Within DFT-r2SCAN, Zr<sub>2</sub>Sc<sub>2</sub>O<sub>7</sub> (space group C2/m) is found to have a cell volume (22 atoms) of 322.3 Å³.